Computed values

HgCdSeTe [R3m]
functional: Stillinger-Weber (force field)
cell volume V (hexagonal axes, 12 atoms): 368.0 Å³

Rh4Sn3Pb5 [P-43m]
functional: MACE-MPA-0 (machine-learned potential)
cell volume V: 286.0 Å³
number of formula units Z: 1

MgSb2O6 [P-31m]
functional: r2SCAN+rVV10
cell volume V: 103.9 Å³
number of formula units Z: 1
volume per atom: 11.54 Å³

SrRb2P4O12 [I-4]
functional: HSE
cell volume V (Z = 2): 613.7 Å³

Zn2OsSc3 [Cmmm]
functional: r²SCAN
cell volume V: 213.1 Å³
number of formula units Z: 2
volume per atom: 17.76 Å³

foordite SnNb2O6
functional: PBEsol0+SOC
cell volume V (36 atoms): 453.7 Å³

PdP2 [C2/c]
functional: PET-OMat-S (machine-learned potential)
cell volume V (Z = 4): 205.7 Å³

Al3GaAuCu3O8 [R-3m]
functional: r²SCAN
cell volume V (hexagonal axes, 48 atoms): 499.7 Å³

SnRh3 [P63/mmc]
functional: r²SCAN
cell volume V (8 atoms): 120.9 Å³
volume per atom: 15.11 Å³

Pt2SSe3 [Cm]
functional: GGA-PBEsol
cell volume V (12 atoms): 230.5 Å³

B20 MnSi
functional: SevenNet-0 (machine-learned potential)
cell volume V (8 atoms): 92.69 Å³

Mg3SSeTe [Imm2]
functional: r²SCAN
cell volume V: 327.0 Å³
number of atoms in the cell: 12
volume per atom: 27.25 Å³

MgSiN2 [P3m1]
functional: MACE-MPA-0 (machine-learned potential)
cell volume V: 44.13 Å³
number of formula units Z: 1

WN2 [P-6m2]
functional: GGA-PBEsol
cell volume V: 28.28 Å³
number of formula units Z: 1

NbTa2TiO8 [C2/m]
functional: r²SCAN
cell volume V (24 atoms): 275.8 Å³

PdCs2Br4 [I4/mmm]
functional: r2SCAN+rVV10
cell volume V: 570.6 Å³
number of atoms in the cell: 14

Na4TeO5 [P-1]
functional: r²SCAN
cell volume V (20 atoms): 242.6 Å³

PbMg2S3 [P-3m1]
functional: DFT-LDA
cell volume V (6 atoms): 117.3 Å³

trigonal Bi2Cs3Cl9 [P-3m1]
functional: HSE
cell volume V: 507.0 Å³
number of atoms in the cell: 14

Cu11O6 [P21/c]
functional: r²SCAN
cell volume V: 368.2 Å³
number of atoms in the cell: 34

Al2MgSiO6 [R3]
functional: GGA-PBEsol
cell volume V (hexagonal axes, Z = 3): 260.0 Å³

InAuZrMg [F-43m]
functional: PET-OMat-S (machine-learned potential)
cell volume V (Z = 4): 329.7 Å³

Mo3NbTi [R3m]
functional: vdW-DF-cx
cell volume V (hexagonal axes): 237.3 Å³
number of atoms in the cell: 15

Fe3Si [Fm-3m]
functional: PET-OMat-S (machine-learned potential)
cell volume V (16 atoms): 173.7 Å³